Computed values

1. Y3InN4 (Pm-3m): PET-MAD-S 1.6 (machine-learned potential) conventional cell volume 114.0 Å³, number of formula units Z 1
2. zinc-blende MnN (F-43m): GGA-PBEsol conventional cell volume 74.42 Å³, number of atoms in the cell 8
3. BiSbSTe2 (Cm, no. 8): rev-vdW-DF2 conventional cell volume 611.1 Å³, number of formula units Z 4
4. hafnium titanium nitride (Hf2TiN) (Cmmm, no. 65): GGA-PBEsol conventional cell volume (8 atoms) 128.2 Å³
5. OsFe2NiB4 (Pm): PET-OMat-S (machine-learned potential) conventional cell volume 68.59 Å³, number of atoms in the cell 8
6. strontium silver phosphide (SrAgP) (P63/mmc, no. 194): HSEsol conventional cell volume 272.8 Å³, number of atoms in the cell 12
7. B2 RhAl (Pm-3m): GGA-PBE conventional cell volume 27.07 Å³, number of atoms in the cell 2
8. Tl2Pd5Se6 (P-3m1): r²SCAN conventional cell volume (Z = 1) 279.2 Å³, volume per atom 21.48 Å³
9. zirconium nickel phosphide (ZrNiP) (P-6m2, no. 187): GGA-PBEsol conventional cell volume (Z = 1) 43.23 Å³, volume per atom 14.41 Å³
10. La4SbP2Se (P2/m, no. 10): MS0 conventional cell volume (Z = 1) 236.3 Å³
11. TaNbSe8 (P422): PET-OMat-S (machine-learned potential) conventional cell volume 228.6 Å³, number of formula units Z 1
12. mercury aluminum telluride (HgAl2Te4) (P-42m, no. 111): GGA-PBEsol conventional cell volume 221.9 Å³, number of atoms in the cell 7
13. TeSe2 (R-3m, no. 166): optB88-vdW conventional cell volume (hexagonal axes, Z = 3) 263.0 Å³
14. ScPo (P63/mmc, no. 194): optB88-vdW conventional cell volume 114.1 Å³, number of formula units Z 2
15. SiO2 (Imma, no. 74): r²SCAN conventional cell volume 444.9 Å³, number of atoms in the cell 24
16. zeta-Ti4N3: GGA-PBEsol conventional cell volume (hexagonal axes, Z = 3) 219.6 Å³
17. Na4Pd2Pt2InGa (P2/m, no. 10): r²SCAN conventional cell volume 209.3 Å³, number of formula units Z 1
18. YAu2Si2 (I4/mmm): r²SCAN conventional cell volume 183.7 Å³, number of formula units Z 2
19. HgMg3TeSe3 (Amm2): r²SCAN conventional cell volume 458.5 Å³, number of formula units Z 2
20. magnesium telluride (MgTe) (F-43m, no. 216): PET-OMat-S (machine-learned potential) conventional cell volume (8 atoms) 276.4 Å³
21. AuAg intermetallic (R-3m, no. 166): EAM (force field) conventional cell volume (hexagonal axes, Z = 6) 203.4 Å³
22. barium vanadium selenide (Ba3VSe5) (I4/mcm, no. 140): r2SCAN+D4 conventional cell volume 1092 Å³, number of formula units Z 4, volume per atom 30.34 Å³
23. sodium lanthanum tin oxide (NaLaSn2O6) (Fm-3m, no. 225): r²SCAN conventional cell volume (40 atoms) 522.5 Å³, volume per atom 13.06 Å³
24. In3Al3GaSbAs6 (Cm, no. 8): r²SCAN conventional cell volume 725.0 Å³, number of atoms in the cell 28
25. gadolinium lutetium sulfide (GdLu3S6) (P21/m, no. 11): GGA-PBE conventional cell volume 448.6 Å³, number of atoms in the cell 20
26. RbKAuBi intermetallic (P21/m, no. 11): r²SCAN conventional cell volume 299.8 Å³, number of atoms in the cell 8
27. rubidium bismuth fluoride (Rb2BiF5) (Cmcm, no. 63): r²SCAN conventional cell volume (Z = 4) 616.3 Å³
28. Ti3NbIn2N2 (P3m1): GGA-PBEsol conventional cell volume 114.5 Å³, number of atoms in the cell 8
29. gamma-Li2BeSiO4: r2SCAN+rVV10 conventional cell volume 286.4 Å³, number of formula units Z 4
30. SnGe4C (P3m1): r²SCAN conventional cell volume (Z = 1) 126.7 Å³, volume per atom 21.11 Å³
31. gold chromium oxide (AuCrO2) (R-3m, no. 166): GGA-PBEsol conventional cell volume (hexagonal axes) 138.7 Å³, number of formula units Z 3
32. BaMgAu2Zn intermetallic (I-4m2, no. 119): r²SCAN conventional cell volume 239.1 Å³, number of atoms in the cell 10